Compound; Space group; Functional; Result
Th2PtGe2As; Imm2; r2SCAN+rVV10; "theoretical density 11.04 g cm⁻³; atomization energy per atom 5.95 eV atom⁻¹; total density of states (TDOS) at EF 0.50 per eV per atom"
ZrYN; P-3m1; rev-vdW-DF2; theoretical density 5.87 g cm⁻³